DFT results

LaTaSn in P4/nmm by DFT-r2SCAN → E above hull 224 meV atom⁻¹, cohesive energy (E_coh) 5.44 eV per atom, electronic density of states at the Fermi level N(EF) 0.39 per eV per atom, band value of the electronic specific heat coefficient 2.79 mJ/(mol K²), ρ_calc 9.16 g/cm^3, formation energy with SOC -0.396 eV per atom